formula & space group & system & theory & remark & result \\
\hline
tetragonal Mo₄VCo₅ & P4/mmm & - & DFT-PBEsol & - & density of states within about 0.2 eV of the Fermi level 0.840 states/eV per atom \\
Ir2RhCu & P4mm & - & TPSS & - & density of states within about 0.2 eV of the Fermi level 0.743 states/eV per atom; mean Fermi velocity 4.712 10⁵ m/s \\
monoclinic InAlSb₂ & P2/m & - & PBEsol+D3 & - & density of states within about 0.2 eV of the Fermi level 0.511 states/eV per atom; mean Fermi velocity 8.047 10⁵ m/s \\
Hf3Zr3GaBi2 & P-62m & - & DFT-HSE06 & - & density of states within about 0.2 eV of the Fermi level 0.254 states/eV per atom \\
rhombohedral CoNiGe₂Si₂ & R3̄m & - & r²SCAN+rVV10 & - & density of states within about 0.2 eV of the Fermi level 0.179 states/eV per atom \\
Y2ZnNi3 & R-3m & - & HISS & - & density of states within about 0.2 eV of the Fermi level 0.425 states/eV per atom \\
orthorhombic TaW₅ & Cmmm & 6 GPa & DFT-HSE06 & - & density of states within about 0.2 eV of the Fermi level 0.264 states/eV per atom \\
NbCrN & P4/nmm & +0.5% uniaxial strain along [110] & DFT-r2SCAN & - & density of states within about 0.2 eV of the Fermi level 0.368 states/eV per atom; energy relative to the unstrained cell 0.521 meV/atom; uniaxial stress, positive in tension 3.137 GPa \\
tetragonal CaRhPtGa₂ & P4/nmm & - & DFT-r2SCAN & doubtful & density of states within about 0.2 eV of the Fermi level 0.339 states/eV per atom \\
Nb2W5 & R-3m & +1% biaxial strain in the (0001) plane & vdW-DF3-opt2 & - & density of states within about 0.2 eV of the Fermi level 0.398 states/eV per atom; energy relative to the unstrained cell 3.612 meV/atom; mean in-plane stress, positive in tension 4.186 GPa \\
CuSnSb2 & I-42d & - & DFT-HSE06 & - & density of states within about 0.2 eV of the Fermi level 0.464 states/eV per atom \\
CoNi2Al3 & P4/mmm & on the lattice of CoNi2Ga3 & LAK & - & density of states within about 0.2 eV of the Fermi level 0.389 states/eV per atom \\
orthorhombic La₂Cu₂O₅ & Pbam & (100) facet, 5.4 Å thick film & vdW-DF3-opt1 & - & density of states within about 0.2 eV of the Fermi level 0.493 states/eV per atom \\
SrPtAuZn & R3m & on the lattice of SrPtCuZn & r²SCAN+SOC & - & density of states within about 0.2 eV of the Fermi level 0.283 states/eV per atom \\
hexagonal Sc₃AgAl₃Ge₂ & P6̄2m & - & LAK & - & density of states within about 0.2 eV of the Fermi level 0.494 states/eV per atom \\
orthorhombic SbO₂At & Cmcm & - & HLE17 & - & density of states within about 0.2 eV of the Fermi level 0.595 states/eV per atom \\
BaAgGaGe2 & I-4m2 & (100) surface, 6.9 Å film & DFT-r2SCAN & - & density of states within about 0.2 eV of the Fermi level 0.383 states/eV per atom \\
tetragonal Ba₂Cu₂AsSbF₂ & P4mm & biaxial ε∥ = +1.2%, (001) plane & DFT-r2SCAN & - & density of states within about 0.2 eV of the Fermi level 0.343 states/eV per atom; mean in-plane stress, positive in tension 0.898 GPa \\
orthorhombic TaWMo₄CuIr & Pmm2 & biaxial ε∥ = +1%, (010) plane & DFT-HSE06 & doubtful: the average over energy may be far from the value at the Fermi level itself, and can even change the other way & density of states within about 0.2 eV of the Fermi level 0.679 states/eV per atom \\
rhombohedral TiPt₂Al₄ & R3̄m & - & MVS & - & density of states within about 0.2 eV of the Fermi level 0.495 states/eV per atom; spin polarisation near the Fermi level 66.92 %; largest spin moment on one atom 0.735 μB \\
tetragonal U₂O₂Te & I4/mmm & (101) facet, 11.1 Å thick film & DFT-PBEsol & doubtful & density of states within about 0.2 eV of the Fermi level 1.935 states/eV per atom; spin polarisation near the Fermi level 95.92 % \\
tetragonal WPtAg & P4/nmm & +2.4% biaxial strain in (001), no Poisson relaxation & DFT-HSE06 & - & density of states within about 0.2 eV of the Fermi level 0.335 states/eV per atom; energy relative to the unstrained cell 26.05 meV/atom; mean in-plane stress, positive in tension 10.22 GPa \\
cubic CuAl₃ & Pm3̄m & - & SCAN+rVV10 & - & density of states within about 0.2 eV of the Fermi level 0.358 states/eV per atom; mean Fermi velocity 12.13 10⁵ m/s \\
tetragonal NpSbTe & P4/nmm & - & MVS & - & density of states within about 0.2 eV of the Fermi level 0.207 states/eV per atom; spin polarisation near the Fermi level 7.84 %; largest spin moment on one atom 3.892 μB \\
tetragonal Mn₂Fe₃Pt₅ & P4/mmm & lattice fixed to that of Mn₂Fe₃Ni₅ & AM05 & doubtful & density of states within about 0.2 eV of the Fermi level 1.109 states/eV per atom; spin polarisation near the Fermi level -7.89 %; largest spin moment on one atom 1.820 μB \\
Au₂Cu₃Al₂ & - & (001)-oriented film, approximately 13 Å thick, indexed in the ordered unit cell, with In on the outermost Al sites & BLYP & - & density of states within about 0.2 eV of the Fermi level 0.312 states/eV per atom \\
tetragonal CoRh₂Ni & I4̄m2 & - & AM05 & - & density of states within about 0.2 eV of the Fermi level 1.830 states/eV per atom; mean Fermi velocity 2.258 10⁵ m/s; spin polarisation near the Fermi level -9.00 %; largest spin moment on one atom 1.635 μB \\
monoclinic Hf₂ZrO & Cc & biaxial ε∥ = +1%, (001) plane & v2-sregTM & - & density of states within about 0.2 eV of the Fermi level 0.341 states/eV per atom \\
Hf2TiSe3Te3 & P3m1 & at 0.5 GPa & TM & - & density of states within about 0.2 eV of the Fermi level 0.271 states/eV per atom \\
W2RuAl & Cmmm & - & SOGGA11 & - & density of states within about 0.2 eV of the Fermi level 0.814 states/eV per atom \\
tetragonal Pd₂InSn & P4/mmm & - & DFT-r2SCAN & - & density of states within about 0.2 eV of the Fermi level 0.300 states/eV per atom; Drude plasma energy (mean over directions) 6.653 eV; Drude plasma energy (in the basal plane) 6.906 eV; Drude plasma energy (along c) 6.114 eV; resistivity times mean free path, ρλ (mean over directions) 11.36 10⁻¹⁶ Ω m²; resistivity times mean free path, ρλ (in the basal plane) 10.72 10⁻¹⁶ Ω m² \\
monoclinic RbLiO₆ & C2/m & - & DFT-r2SCAN & - & density of states within about 0.2 eV of the Fermi level 1.397 states/eV per atom \\